Computed values

With PBEsol, we obtain for Mn3Co3Ga2 [P-4m2] a volume of the unit cell (Z = 1) of 92.84 Å³.